DFT results

[DFT-HSE06] glassy Si4N2O5, In_Si (remark: this method failed its lab check in oxides; a learned potential made the glass; HSE06 spreads holes too much in silica): site-to-site standard deviation of the ε(0/-1) transition level relative to the valence band maximum = 0.26 eV, site-to-site standard deviation of the ε(-1/-2) transition level relative to the valence band maximum = 0.79 eV